r2SCAN predicts that Ga4Mg8Ca (I4/mmm, tetragonal) has a g(EF) of 0.34 per eV per atom.
r2SCAN gives CaRh (Cmcm) a g(EF) of 0.47 per eV per atom.